{"formula": "CsCaInSe3", "sg": "Cmcm", "xc": "r2SCAN+rVV10", "unit cell volume [Å³]": 780.5, "number of atoms in the cell": 24}
{"formula": "SrLaAsSe", "sg": "R3m", "xc": "PET-MAD-S 1.6+D3(BJ) (machine-learned potential)", "volume of the unit cell (hexagonal axes) [Å³]": 358.3, "number of formula units Z": 3}
{"formula": "Ru2PtCuAl4", "sg": "C222", "xc": "r2SCAN+SOC", "unit-cell volume (Z = 2) [Å³]": 218.1}
{"formula": "hexagonal close-packed tantalum metal", "xc": "ADP (force field)", "remark": "doubtful: it relaxed to a cell whose proportions differ from the given one's by over 8%", "cell volume V [Å³]": 37.39, "number of atoms in the cell": 2}